DFT-r2SCAN run on Hf2Ta2Pd in I4/mmm finished: bare intraband plasma frequency ħω_p = 4.87 eV, lowest bare plasma energy over all polarisations = 3.70 eV, ħω of the lowest plasmon = 19.80 eV, plasmonic quality factor −ε1/ε2 at 633 nm = 0.00, solar absorptivity of the opaque material = 38 %, visible transmittance T_vis at a film thickness of 10 nm = 20 %
DFT-r2SCAN run on LaZnGaAl2 in I-4m2 finished: absorptive part ε2 of the interband dielectric function averaged from 800 to 2500 nm = 45